Computed values

collinsite (Ca2Mg(PO4)2·2H2O), Mg-on-Ca antisite (MgCa)
functional: r²SCAN with HSE06 band edges
remark: further charges may be stable
unpaired electron number in the q = +1 state: 1
unpaired electron number in the q = 0 state: 0.00
unpaired electron number in the q = -2 state: 0.00

polar orthorhombic ZrO2, substitutional Au impurity at the Zr site (AuZr)
functional: r²SCAN with HSE06 band edges
unpaired electron number in the q = +1 state: 0.00
unpaired electron number in the q = 0 state: 1
unpaired electron number in the q = -1 state: 0.00
unpaired electron number in the q = -2 state: 1
unpaired electron number in the q = -3 state: 0.00